DFT results

Task: estimate the r²SCAN result for La2CP (P1).
Answer: average net Bader charge per La atom 1.48 e, average net Bader charge per C atom -1.19 e and average net Bader charge per P atom -1.77 e

Task: estimate the r²SCAN result for fluorite CaF2.
Answer: mean on-site force constant Φii of Ca 141 N/m and mean on-site force constant Φii of F 91 N/m

Q: What does r²SCAN give for Hf2PdP2 (P6_3/mmc)?
A: The lightness (L*) is 76, the a* coordinate in CIELAB color space is 0.00, the b* value is 1 and the C* (CIELAB color) is 1.

Q: What does r2SCAN + SOC give for SrAg2Si2 (I4/mmm) (remark: The undoped crystal's own electrons and holes change the coefficient by 10 μV/K or more up to 10²⁰ per cm³ at 300 K, up to 10²¹ at 600 K and up to 10²¹ at 900 K, and the second set's often at heavier doping and lower temperature too. Those values hang on the overlap, and on giving electrons and holes the same relaxation time. r2SCAN can close a real gap)?
A: The S_undoped(300 K) with DOS scattering is 0 μV/K, the S_undoped(600 K) with DOS scattering is -2 μV/K and the S_undoped(900 K) with DOS scattering is -3 μV/K.

Q: What does r²SCAN give for Ba3ZnGa4 (Pmmn)?
A: The volume-normalized absorption cross section of a small nanosphere in water (400–700 nm) is 16 μm²/μm³ and the volume-normalized absorption cross section of a small nanosphere in water (700–1350 nm) is 4.8 μm²/μm³.

Task: estimate the HSE result for the Al_Zn-Cl_S associate in zinc-blende ZnS (remark: Al_Zn–Cl_S(+2) is lower with its parts further apart; shallow levels aren't counted).
Answer: highest stable charge state 2 e

Q: What does r²SCAN give for V3C (Cmcm)?
A: The DOS within ~0.2 eV of EF is 0.482 states/eV per atom.

Task: estimate the r²SCAN result for Sr5Au2Zn (I4/mcm).
Answer: elastic stiffness C11 43.5 GPa, elastic stiffness C12 19.6 GPa, elastic stiffness C13 20.1 GPa, elastic stiffness C33 37.6 GPa, elastic stiffness C44 13.9 GPa and elastic stiffness C66 14.8 GPa